Computed values

We ran HSE06 hybrid DFT on tetragonal Lu2BiO2 (I4/mmm) and found that its V/N is 19.2 Å^3/atom.

We ran r2SCAN+D4 on La2Te3 (R-3c) and found that its V/N is 34.5 Å^3/atom.

When Gd12Ru2Cu3Ag2 (Imm2) is calculated with r2SCAN meta-GGA, the V/N is 25.8 Å^3/atom.

When trigonal ZrOSe (P-3m1) is calculated with HSE06+D3, the V/N is 17.9 Å^3/atom.